First-principles data

CaLa2HfAs4 (P2/m) by r2SCAN+rVV10 → electronic density of states at the Fermi level N(E_F) 0.12 per eV per atom
KTlCdCl₄ (P2₁/m) by r2SCAN+rVV10 → electric field gradient V_zz at K -1.03 ×10²¹ V/m², quadrupole asymmetry parameter for potassium 0.86, magnitude of e²qQ/h at the K site 1.50 MHz, highest pure quadrupole resonance frequency of potassium 0.836 MHz, electric field gradient V_zz at Tl -4.52 ×10²¹ V/m², quadrupole asymmetry parameter for thallium 0.99
Y2Al3Ge2 (C2/m) by r²SCAN → electronic density of states at the Fermi level N(E_F) 0.30 per eV per atom
MgBeTe₂ (I-42d) by HSE06 with spin-orbit coupling where it matters, at 300 K → m*_DOS,h (HSE06) 0.68 m_e